compound  space group  system  method  highest phonon energy [meV]
Rh2Sb  Pnma  -  PBEsol + spin-orbit coupling  30
B2 YbZn  -  -  DFT (r2SCAN)  17
HfNiCuSi2  I-4m2  -  PBEsol + spin-orbit coupling  66
NiSi2  Fm-3m  -  DFT (r2SCAN)  52
Sr2Sn2AsP  P4mm  -  DFT (r2SCAN)  42
Nb7Ru  I4/mmm  -  DFT (r2SCAN)  30
LaCuSb2  P4/nmm  -  PBEsol + spin-orbit coupling  22
HfCo2Si2  I4/mmm  -  PBEsol + spin-orbit coupling  66
Sc3Cu4Si4  Immm  -  DFT (r2SCAN)  52
TmZn12  I4/mmm  -  DFT (r2SCAN)  36
ordered CdTe0.25Se0.75  P-43m  n-type conduction  PBEsol on HSE06 bands  24
Mg3Rh4Si  I4/mmm  -  DFT (r2SCAN)  47
LaAl  Cmcm  -  DFT (r2SCAN)  40
Ca2Rh2Al  Immm  -  DFT (r2SCAN)  46
SrPdAs  P6_3/mmc  -  DFT (r2SCAN)  28
NaAu2  Fd-3m  -  PBEsol + spin-orbit coupling  26